When orthorhombic BiMg2MnO6 (space group Cmcm) is calculated with r2SCAN+U, the volume is 13.1 Å³ per atom. We ran r2SCAN+U+rVV10 shifted to the HSE06 gap on monoclinic Fe2PdI8 (space group C2/m) and found that its refractive index at long wavelengths is 2.45, its electronic permittivity is 5.98, its refractive index at 589 nm is 3.30, its birefringence at long wavelengths is 0.271, its birefringence at 589 nm is 0.595 and its onset of direct absorption at 1 per μm is 1.91 eV. When the F-43m SiC(100)/Pm-3m SrTiO3(100) interface, coincidence cell 2 is calculated with r2SCAN+rVV10, the shortest distance across is 1.66 Å. We ran r2SCAN+rVV10 on the (110) surface plane of orthorhombic K2AuSb (space group Cmcm) (terminated by half a layer of K over Sb) and found that its surface energy is 0.39 J/m². When interstitial Ta in orthorhombic Si2ON2 (space group Cmc21) (Δμ at the growth limit of lowest defect ΔHf) is calculated with r2SCAN with HSE06 band edges (remark: further charges may be stable), the formation energy with Fermi level at valence band top (charge +4) is -1.69 eV and the formation energy with Fermi level at valence band top (charge -2) is 17.84 eV. We ran r2SCAN+rVV10 on Ag2MnP2S6 (space group C2/c) (remark: without LO-TO splitting) and found that its highest zone-center phonon is 554 cm⁻¹. We ran HSE06 on a Li-for-Zn substitution in monoclinic Cd2ZnTe3 (space group Cc) and found that its transition level above valence band (0/-1) is 0.05 eV and its transition level below conduction band (0/-1) is 1.71 eV. When vacancy-ordered double perovskite Rb2PtI6 is calculated with r2SCAN+rVV10, the field gradient Vzz (Rb) is 0.00 ×10²¹ V/m², the field gradient Vzz (Pt) is 0.00 ×10²¹ V/m², the field gradient Vzz (I) is 80.9 ×10²¹ V/m², the field gradient's asymmetry (I) is 0.00, the quadrupole coupling size (I) is 1346 MHz and the highest NQR line (I) is 404 MHz. We ran r²SCAN on orthorhombic LaMnSe3 (space group Pnma) and found that its field gradient Vzz (La) is -2.44 ×10²¹ V/m², its field gradient's asymmetry (La) is 0.00, its quadrupole coupling size (La) is 12.2 MHz, its highest NQR line (La) is 2.61 MHz, its field gradient Vzz (Mn) is 1.81 ×10²¹ V/m² and its field gradient's asymmetry (Mn) is 0.66. We ran PBEsol on rhombohedral In4As3Sb (space group R3m) (biaxial ε∥ = -1%, (0001) plane) (remark: without LO-TO splitting) and found that its highest zone-center phonon is 216 cm⁻¹. We ran r²SCAN on rhombohedral Ga3Al2P4N (space group R3m) and found that its lowest optical phonon at the zone centre (negative if imaginary) is 62.01 cm⁻¹. We ran r2SCAN+rVV10 with HSE06 band edges on Fm-3m SrO(100) deposited on P4/mmm Ca3BN3(110) and found that its valence offset (film less substrate) is -2.84 eV and its conduction offset (film less substrate) is 0.640 eV. We ran optB86b-vdW on mullite-type Bi2Ga4O9 and found that its elastic constant C33 is 201 GPa, its elastic constant C44 is 61.5 GPa and its elastic constant C66 is 69.8 GPa. When orthorhombic LaAgAs2 (space group Fmm2) is calculated with r²SCAN, the states at the Fermi level per eV per atom of its element (La 5d) is 0.11, the states at the Fermi level per eV per atom of its element (La 4f) is 0.048, the states at the Fermi level per eV per atom of its element (Ag 4d) is 0.039, the states at the Fermi level per eV per atom of its element (As 4s) is 0.017 and the states at the Fermi level per eV per atom of its element (As 4p) is 0.23. When orthorhombic Y2WO6 (space group P212121) is calculated with r²SCAN, the rms displacement along one axis at 0 K (Y) is 0.036 Å, the rms displacement along one axis at 0 K (W) is 0.027 Å and the rms displacement along one axis at 0 K (O) is 0.056 Å. We ran r2SCAN+U on tavorite LiV(PO4)F (T/K = 300) and found that its lattice thermal conductivity within one 100 nm grain (a) is 2.7 W/(m K), its lattice thermal conductivity within one 100 nm grain (b) is 4.0 W/(m K) and its lattice thermal conductivity within one 100 nm grain (c) is 2.7 W/(m K).